When Sc5Re24 in I-43m is calculated with r²SCAN, the mean Bader charge (Sc) is 1.57 e and the mean Bader charge (Re) is -0.33 e.